Ra2AcUO6 (Fm-3m) / r2SCAN+U / distance to the convex hull 0.0 meV per atom / calculated density 8.70 g cm⁻³
AgCuF₄ (P2₁/c) / r²SCAN / distance to the convex hull 12 meV per atom / cohesive energy of the solid 3.29 eV atom⁻¹ / calculated density 5.26 g cm⁻³
BiCuTe₂ (Pnma) / r2SCAN+rVV10 / distance to the convex hull 50 meV per atom / cohesive energy of the solid 3.06 eV atom⁻¹ / calculated density 7.38 g cm⁻³ / formation energy per atom including spin-orbit coupling -0.107 eV atom⁻¹ [experiment: BiCuTe2 (phase not stated): formation enthalpy = -61.3 kJ/mol (298 K, EMF)]
InPuSn2Br8 (P-1) / r2SCAN+U / distance to the convex hull 41 meV per atom / calculated density 4.58 g cm⁻³
FrRb₂Au₃ (P4/mmm) / r²SCAN / distance to the convex hull 21 meV per atom / calculated density 7.48 g cm⁻³ / formation energy per atom including spin-orbit coupling -0.244 eV atom⁻¹
KGaPu₂Cl₈ (P2/m) / r2SCAN+rVV10 / distance to the convex hull 80 meV per atom / cohesive energy of the solid 3.98 eV atom⁻¹ / calculated density 4.54 g cm⁻³
US₂I₂ (C2/m) / r2SCAN+rVV10 / distance to the convex hull 0.0 meV per atom / cohesive energy of the solid 4.13 eV atom⁻¹ / calculated density 5.30 g cm⁻³ / formation energy per atom including spin-orbit coupling -1.108 eV atom⁻¹
beta-In₂S₃ / r²SCAN / distance to the convex hull 0.0 meV per atom / cohesive energy of the solid 3.50 eV atom⁻¹ / calculated density 4.50 g cm⁻³ [experiment: cohesive energy = 3.45 eV per atom (heats of formation), density = 4.61 g/cm³ (β)]
C4H10I3NOPb (P212121) / r2SCAN+rVV10 / distance to the convex hull 119 meV per atom / cohesive energy of the solid 3.83 eV atom⁻¹ / calculated density 3.87 g cm⁻³ / formation energy per atom including spin-orbit coupling -0.351 eV atom⁻¹
Zn₂TiWO₆ (R3) / r2SCAN+U / distance to the convex hull 81 meV per atom / calculated density 7.12 g cm⁻³
P₃N₃Cl₃F₃ (Cmc2₁) / r2SCAN+rVV10 / distance to the convex hull 24 meV per atom / cohesive energy of the solid 3.98 eV atom⁻¹ / calculated density 2.31 g cm⁻³
K2AgCeCl8 (P-1) / r2SCAN+rVV10 / distance to the convex hull 61 meV per atom / cohesive energy of the solid 3.50 eV atom⁻¹ / calculated density 2.82 g cm⁻³